Simulation summary

compound; space group; case; theory; result
Ga2CrVO6; No. 146; 600 K; r2SCAN+U; "frequency below which heat is carried (50%) 87 cm-1; frequency below which heat is carried (90%) 273 cm-1"
Y2HfIr4Ga3; No. 115; -; r2SCAN meta-GGA; mean interband ε2 from 800 to 2500 nm 31